Calculated properties

With r2SCAN, we obtain for the random-alloy phase of Cu0.333Ag2.667PSe4 in Pmn21, no. 31 a formation energy of -0.16 eV atom⁻¹. With r2SCAN, we obtain for FeNi3P2 in C2/c, no. 15 a formation energy of -0.41 eV atom⁻¹. Calculations on Sc11Ir4 in Fm-3m, no. 225 with r2SCAN yield a formation energy of -0.75 eV atom⁻¹. Calculations on MgYAlSi2 in P3m1 with PET-OMat-S (machine-learned potential) yield a formation energy of -0.37 eV atom⁻¹. With MS0, we obtain for Ta5Nb4Ru in P4/mmm, no. 123 (remark: doubtful: it includes the strain energy of another functional's geometry) a formation energy of -0.11 eV atom⁻¹. With r2SCAN, we obtain for NiRuIr3 in P21/m, no. 11 a formation energy of 0.05 eV atom⁻¹. Calculations on TlMnSn2Cl8 in P-1 with r2SCAN+U+rVV10 yield a formation energy of -1.18 eV atom⁻¹. Calculations on K2FeGe3Se8 in P21, no. 4 with r2SCAN yield a formation energy of -0.66 eV atom⁻¹.